Formula & Space group & System & Theory & ⟨mh*⟩ (HSE06) [m0] \\
\hline
Cd3InGa2As3S3 & Pmm2 & carriers: holes & HSE06 with spin-orbit coupling where it matters, averaged at 300 K, over all directions & 0.27 \\